Calculated properties

* KCuO2 (Immm): r²SCAN+U share of the heat-carrying phonons' scattering that is by four-phonon collisions at 300 K by the Boltzmann equation in r2SCAN+U 13.8 %
* monoclinic CaYCuSe3 (P21/m): r²SCAN shifted to the HSE06 gap computed onset above band gap 0.84 eV, onset of direct absorption at 10 per μm 3.27 eV, direct absorption at 589 nm 0.36 per μm, efficiency of an ideal solar cell 0.5 μm thick by direct absorption 10.7 %